With DFT (r2SCAN), we obtain for Cu2FePd (I-4m2) (UUD spin structure) a N(E) within ~0.4 eV of EF of 0.612 states/eV per atom, a spin polarization near EF of -16.36 %, a maximum local spin moment of 3.323 Bohr magnetons and a total energy with respect to the ferromagnetically initialised state of 52.44 meV per Fe atom.